DFT results

| crystal | symmetry | functional | remark | result |
|---|---|---|---|---|
| TiTaFePt | F-43m | GGA-PBEsol | - | cell volume V (Z = 4) 238.1 Å³; volume per atom 14.88 Å³ |
| Al3As2P | Cmc2_1 | PET-OMat-S (machine-learned potential) | - | cell volume V 542.0 Å³; number of formula units Z 4 |
| In2CrO6 (indium chromium oxide) | P-31m | GGA-PBEsol | - | cell volume V (9 atoms) 100.5 Å³; volume per atom 11.16 Å³ |
| As3TeS2 | P-3m1 | rev-vdW-DF2 | - | cell volume V (Z = 2) 273.1 Å³ |
| HfWO4 (hafnium tungsten oxide) | I-4m2 | vdW-DF3-opt1 | - | cell volume V (Z = 2) 148.6 Å³ |
| Zr6N2O | Pnnm | GGA-PBEsol | - | cell volume V (Z = 2) 281.8 Å³ |
| sinoite (disilicon dinitride oxide) | - | GGA-PBEsol | - | cell volume V 239.6 Å³; number of atoms in the cell 20 |
| ordered W0.75Mo0.25C | P-6m2 | GGA-PBEsol | - | cell volume V 82.08 Å³; number of atoms in the cell 8; volume per atom 10.26 Å³ |
| MnSc7In8Se16 (manganese scandium indium selenide) | C2/m | HSEsol | - | cell volume V (Z = 2) 1554 Å³ |
| InAgO (indium silver oxide) | P4/mmm | MACE-MPA-0 (machine-learned potential) | - | cell volume V (Z = 1) 51.84 Å³; volume per atom 17.28 Å³ |
| SiO2 (silicon(IV) oxide) | I4/m | HSE06 | - | cell volume V (24 atoms) 224.5 Å³ |
| Ta2O5 (tantalum(V) oxide) | Pmmn | GGA-PBE | - | cell volume V (14 atoms) 198.4 Å³ |
| NaYbS2 (sodium ytterbium sulfide) | R-3m | GGA-PBEsol | - | cell volume V (hexagonal axes, Z = 3) 257.8 Å³ |
| CoCuAl4O8 (cobalt copper aluminum oxide) | F-43m | PET-OMat-S (machine-learned potential) | - | cell volume V (Z = 4) 544.7 Å³ |
| GaNbO3 (gallium niobium oxide) | P-1 | r²SCAN | - | cell volume V 136.7 Å³; number of formula units Z 2; volume per atom 13.67 Å³ |
| ScMo2O7F | P2/c | r²SCAN | - | cell volume V (Z = 2) 287.5 Å³ |
| rock salt barium monoselenide | Fm-3m | AM05 | - | cell volume V 285.5 Å³; number of atoms in the cell 8 |
| WCoNi2 | I4/mmm | r²SCAN | - | cell volume V (Z = 2) 92.64 Å³ |
| TaNi6Sn intermetallic | P4/mmm | MACE-MPA-0 (machine-learned potential) | - | cell volume V 101.0 Å³; number of formula units Z 1 |
| Sn2TaSb3O12 | P1 | GGA-PBEsol | - | cell volume V 231.2 Å³; number of formula units Z 1 |
| AgNiO3 | R-3 | r²SCAN | - | cell volume V (hexagonal axes) 321.0 Å³; number of formula units Z 6; volume per atom 10.70 Å³ |
| Ga2AlB2As5 | P1 | MACE-MPA-0 (machine-learned potential) | - | cell volume V 388.3 Å³; number of atoms in the cell 20 |
| CaIn2S3O | Cm | LDA | - | cell volume V (Z = 2) 282.1 Å³; volume per atom 20.15 Å³ |
| Ba2Pt2Ga3Pb | P1 | GGA-PBEsol | - | cell volume V 193.6 Å³; number of formula units Z 1; volume per atom 24.20 Å³ |
| half-Heusler zirconium nickel stannide | F-43m | r²SCAN+rVV10 | - | cell volume V 226.3 Å³; number of atoms in the cell 12 |
| CaLaY2Te4 | P2/m | PET-OMAD-S (machine-learned potential) | - | cell volume V 237.3 Å³; number of atoms in the cell 8 |
| VFeB6 (vanadium iron boride) | Pmn2_1 | r²SCAN | - | cell volume V (Z = 4) 236.8 Å³; volume per atom 7.400 Å³ |
| TaNi2Cu intermetallic | Pmmn | PET-OMat-S (machine-learned potential) | - | cell volume V (8 atoms) 100.9 Å³; volume per atom 12.61 Å³ |
| Mg3AsBi | Pm | GGA-PBEsol | doubtful: this method may have relaxed the cell to another structure than the given one | cell volume V (Z = 1) 132.4 Å³ |
| VMoO3 | R3c | r²SCAN | - | cell volume V (hexagonal axes, Z = 6) 317.4 Å³ |
| Sc3Ag2Au intermetallic | P4/mmm | r²SCAN | - | cell volume V (6 atoms) 118.3 Å³ |
| TiNbSnC (titanium niobium tin carbide) | P-6m2 | PET-OMat-S (machine-learned potential) | - | cell volume V 124.0 Å³; number of formula units Z 2; volume per atom 15.50 Å³ |